First-principles data

Within HSE06 + spin-orbit coupling, CB electrons in rock salt RbH is found to have a S (300 K, doping 1e+18 cm⁻³) of -520 μV K⁻¹, a S (300 K, doping 1e+19 cm⁻³) of -324 μV K⁻¹, a S (300 K, doping 1e+20 cm⁻³) of -144 μV K⁻¹ and a S (300 K, doping 1e+21 cm⁻³) of -38 μV K⁻¹.
Within HSE06 + spin-orbit coupling, valence-band holes in chalcopyrite AgAlS2 is found to have a S (300 K, doping 1e+18 cm⁻³) of 743 μV K⁻¹, a S (300 K, doping 1e+19 cm⁻³) of 544 μV K⁻¹, a S (300 K, doping 1e+20 cm⁻³) of 348 μV K⁻¹ and a S (300 K, doping 1e+21 cm⁻³) of 163 μV K⁻¹.
CB electrons in Hg2GeSiP4 (#82) was studied in HSE06 + spin-orbit coupling, where its S (300 K, doping 1e+18 cm⁻³) equals -242 μV K⁻¹, its S (300 K, doping 1e+19 cm⁻³) equals -135 μV K⁻¹ and its S (300 K, doping 1e+20 cm⁻³) equals -61 μV K⁻¹.
Valence-band holes in Bi6MoO12 (#148) was studied in HSE06 + spin-orbit coupling, where its S (300 K, doping 1e+18 cm⁻³) equals 542 μV K⁻¹, its S (300 K, doping 1e+19 cm⁻³) equals 346 μV K⁻¹, its S (300 K, doping 1e+20 cm⁻³) equals 174 μV K⁻¹ and its S (300 K, doping 1e+21 cm⁻³) equals 65 μV K⁻¹.
Electrons in InTaO4 (C2/m) was studied in HSE06 + spin-orbit coupling, where its S (300 K, doping 1e+18 cm⁻³) equals -446 μV K⁻¹, its S (300 K, doping 1e+19 cm⁻³) equals -253 μV K⁻¹, its S (300 K, doping 1e+20 cm⁻³) equals -93 μV K⁻¹ and its S (300 K, doping 1e+21 cm⁻³) equals -26 μV K⁻¹.
Within HSE06 + spin-orbit coupling, CB electrons in In4SiS4 (#9) is found to have a S (300 K, doping 1e+18 cm⁻³) of -572 μV K⁻¹, a S (300 K, doping 1e+19 cm⁻³) of -376 μV K⁻¹, a S (300 K, doping 1e+20 cm⁻³) of -196 μV K⁻¹ and a S (300 K, doping 1e+21 cm⁻³) of -48 μV K⁻¹.
Within r2SCAN + spin-orbit coupling, valence-band holes in LaTeF (#194) (remark: The undoped crystal's own electrons and holes change the coefficient by 10 μV/K or more up to 10¹⁸ per cm³ at 900 K, and the second set's often at heavier doping and lower temperature too. Those values hang on the gap, and on giving electrons and holes the same relaxation time. r2SCAN usually makes a gap too narrow. HSE06 gives these bands a gap of 1.36 eV) is found to have a S (300 K, doping 1e+18 cm⁻³) of 399 μV K⁻¹, a S (300 K, doping 1e+19 cm⁻³) of 210 μV K⁻¹, a S (300 K, doping 1e+20 cm⁻³) of 77 μV K⁻¹ and a S (300 K, doping 1e+21 cm⁻³) of 39 μV K⁻¹.
Within r2SCAN + spin-orbit coupling, holes in TeS2 (C2) is found to have a S (300 K, doping 1e+18 cm⁻³) of 545 μV K⁻¹, a S (300 K, doping 1e+19 cm⁻³) of 349 μV K⁻¹, a S (300 K, doping 1e+20 cm⁻³) of 167 μV K⁻¹ and a S (300 K, doping 1e+21 cm⁻³) of 41 μV K⁻¹.
Within r2SCAN + spin-orbit coupling, CB electrons in Al2MoO6 (#136) (remark: The undoped crystal's own electrons and holes change the coefficient by 10 μV/K or more up to 10¹⁸ per cm³ at 900 K, and the second set's often at heavier doping and lower temperature too. Those values hang on the gap, and on giving electrons and holes the same relaxation time. r2SCAN usually makes a gap too narrow. HSE06 gives these bands a gap of 2.21 eV) is found to have a S (300 K, doping 1e+18 cm⁻³) of -523 μV K⁻¹, a S (300 K, doping 1e+19 cm⁻³) of -327 μV K⁻¹, a S (300 K, doping 1e+20 cm⁻³) of -148 μV K⁻¹ and a S (300 K, doping 1e+21 cm⁻³) of -43 μV K⁻¹.
Valence-band holes in ErBi2O4Br (#123) was studied in HSE06, where its S (300 K, doping 1e+18 cm⁻³) equals 556 μV K⁻¹, its S (300 K, doping 1e+19 cm⁻³) equals 359 μV K⁻¹, its S (300 K, doping 1e+20 cm⁻³) equals 175 μV K⁻¹ and its S (300 K, doping 1e+21 cm⁻³) equals 65 μV K⁻¹.
Within HSE06 + spin-orbit coupling, CB electrons in Sr2NBr (#166) is found to have a S (300 K, doping 1e+18 cm⁻³) of -466 μV K⁻¹, a S (300 K, doping 1e+19 cm⁻³) of -286 μV K⁻¹, a S (300 K, doping 1e+20 cm⁻³) of -141 μV K⁻¹ and a S (300 K, doping 1e+21 cm⁻³) of -40 μV K⁻¹.
CB electrons in Ag2TiF6 (#162) was studied in HSE06 + spin-orbit coupling (remark: The electrons are so heavy that they may hop rather than move in bands, which the calculation assumes), where its S (300 K, doping 1e+18 cm⁻³) equals -782 μV K⁻¹, its S (300 K, doping 1e+19 cm⁻³) equals -584 μV K⁻¹, its S (300 K, doping 1e+20 cm⁻³) equals -390 μV K⁻¹ and its S (300 K, doping 1e+21 cm⁻³) equals -215 μV K⁻¹.
CB electrons in Ag2MgScF7 (#44) was studied in HSE06 + spin-orbit coupling, where its S (300 K, doping 1e+18 cm⁻³) equals -430 μV K⁻¹, its S (300 K, doping 1e+19 cm⁻³) equals -237 μV K⁻¹ and its S (300 K, doping 1e+20 cm⁻³) equals -82 μV K⁻¹.
Within HSE06, electrons in Nd2O2Se (P-3m1) is found to have a S (300 K, doping 1e+18 cm⁻³) of -487 μV K⁻¹, a S (300 K, doping 1e+19 cm⁻³) of -291 μV K⁻¹, a S (300 K, doping 1e+20 cm⁻³) of -119 μV K⁻¹ and a S (300 K, doping 1e+21 cm⁻³) of -31 μV K⁻¹.
CB electrons in CuRhO2 (#194) was studied in r2SCAN + spin-orbit coupling (remark: The undoped crystal's own electrons and holes change the coefficient by 10 μV/K or more up to 10¹⁸ per cm³ at 900 K, and the second set's often at heavier doping and lower temperature too. Those values hang on the gap, and on giving electrons and holes the same relaxation time. r2SCAN usually makes a gap too narrow. HSE06 gives these bands a gap of 2.25 eV), where its S (300 K, doping 1e+18 cm⁻³) equals -585 μV K⁻¹, its S (300 K, doping 1e+19 cm⁻³) equals -388 μV K⁻¹, its S (300 K, doping 1e+20 cm⁻³) equals -197 μV K⁻¹ and its S (300 K, doping 1e+21 cm⁻³) equals -65 μV K⁻¹.
Within r2SCAN + spin-orbit coupling, electrons in K2HgO2 (I4/mmm) is found to have a S (300 K, doping 1e+18 cm⁻³) of -636 μV K⁻¹, a S (300 K, doping 1e+19 cm⁻³) of -438 μV K⁻¹, a S (300 K, doping 1e+20 cm⁻³) of -241 μV K⁻¹ and a S (300 K, doping 1e+21 cm⁻³) of -62 μV K⁻¹.
Holes in Li2SnTeO6 (Pnn2) was studied in HSE06 + spin-orbit coupling, where its S (300 K, doping 1e+18 cm⁻³) equals 651 μV K⁻¹, its S (300 K, doping 1e+19 cm⁻³) equals 453 μV K⁻¹, its S (300 K, doping 1e+20 cm⁻³) equals 259 μV K⁻¹ and its S (300 K, doping 1e+21 cm⁻³) equals 96 μV K⁻¹.
CB electrons in Sr2Ca3Sb4 (#14) was studied in r2SCAN + spin-orbit coupling (remark: The undoped crystal's own electrons and holes change the coefficient by 10 μV/K or more up to 10¹⁸ per cm³ at 300 K, up to 10²⁰ at 600 K and up to 10²⁰ at 900 K, and the second set's often at heavier doping and lower temperature too. Those values hang on the gap, and on giving electrons and holes the same relaxation time. r2SCAN usually makes a gap too narrow. HSE06 gives these bands a gap of 0.52 eV), where its S (300 K, doping 1e+18 cm⁻³) equals -513 μV K⁻¹, its S (300 K, doping 1e+19 cm⁻³) equals -491 μV K⁻¹, its S (300 K, doping 1e+20 cm⁻³) equals -295 μV K⁻¹ and its S (300 K, doping 1e+21 cm⁻³) equals -95 μV K⁻¹.
Valence-band holes in BaAgNbS4 (#11) was studied in HSE06 + spin-orbit coupling, where its S (300 K, doping 1e+18 cm⁻³) equals 589 μV K⁻¹, its S (300 K, doping 1e+19 cm⁻³) equals 392 μV K⁻¹, its S (300 K, doping 1e+20 cm⁻³) equals 207 μV K⁻¹ and its S (300 K, doping 1e+21 cm⁻³) equals 79 μV K⁻¹.
CB electrons in MgZn(SO4)2 (#14) was studied in r2SCAN + spin-orbit coupling, where its S (300 K, doping 1e+18 cm⁻³) equals -418 μV K⁻¹, its S (300 K, doping 1e+19 cm⁻³) equals -226 μV K⁻¹ and its S (300 K, doping 1e+20 cm⁻³) equals -76 μV K⁻¹.
Holes in Zn3BeS4 (I-42m) was studied in HSE06 + spin-orbit coupling, where its S (300 K, doping 1e+18 cm⁻³) equals 560 μV K⁻¹, its S (300 K, doping 1e+19 cm⁻³) equals 366 μV K⁻¹, its S (300 K, doping 1e+20 cm⁻³) equals 191 μV K⁻¹ and its S (300 K, doping 1e+21 cm⁻³) equals 69 μV K⁻¹.
Within r2SCAN + spin-orbit coupling, valence-band holes in LiTbGe (#189) (remark: The undoped crystal's own electrons and holes change the coefficient by 10 μV/K or more up to 10²⁰ per cm³ at 300 K, up to 10²⁰ at 600 K and up to 10²¹ at 900 K, and the second set's often at heavier doping and lower temperature too. Those values, of which some even have their sign reversed, hang on the overlap, and on giving electrons and holes the same relaxation time. r2SCAN can close a real gap. In the DFT code and without spin-orbit coupling, HSE06 gives these bands no gap) is found to have a S (300 K, doping 1e+18 cm⁻³) of -44 μV K⁻¹, a S (300 K, doping 1e+19 cm⁻³) of -38 μV K⁻¹, a S (300 K, doping 1e+20 cm⁻³) of 47 μV K⁻¹ and a S (300 K, doping 1e+21 cm⁻³) of 37 μV K⁻¹.
Valence-band holes in Cu2WTe4 (#121) was studied in HSE06 + spin-orbit coupling, where its S (300 K, doping 1e+18 cm⁻³) equals 460 μV K⁻¹, its S (300 K, doping 1e+19 cm⁻³) equals 267 μV K⁻¹, its S (300 K, doping 1e+20 cm⁻³) equals 115 μV K⁻¹ and its S (300 K, doping 1e+21 cm⁻³) equals 35 μV K⁻¹.
Holes in lautite (CuAsS) (Pnma) was studied in r2SCAN + spin-orbit coupling (remark: The undoped crystal's own electrons and holes change the coefficient by 10 μV/K or more up to 10¹⁹ per cm³ at 300 K, up to 10²⁰ at 600 K and up to 10²⁰ at 900 K, and the second set's often at heavier doping and lower temperature too. Those values, of which some even have their sign reversed, hang on the overlap, and on giving electrons and holes the same relaxation time. r2SCAN can close a real gap. HSE06 gives these bands a gap of 0.57 eV), where its S (300 K, doping 1e+18 cm⁻³) equals -46 μV K⁻¹, its S (300 K, doping 1e+19 cm⁻³) equals 26 μV K⁻¹, its S (300 K, doping 1e+20 cm⁻³) equals 82 μV K⁻¹ and its S (300 K, doping 1e+21 cm⁻³) equals 40 μV K⁻¹.